Computed values

| Crystal | Symmetry | Method | max. AM spin splitting [eV] | Average AM spin splitting [eV] | Energy gain of the most stable altermagnetic configuration over the lowest non-altermagnetic one [meV per magnetic atom] |
|---|---|---|---|---|---|
| Ni2Mg4GeO8 | I4/mmm | r2SCAN+U | 0.58 | 0.065 | 29.1 |
| Ba2Sr2MnFeWSbO12 | P42 | r2SCAN meta-GGA | 0.57 | 0.163 | 10.1 |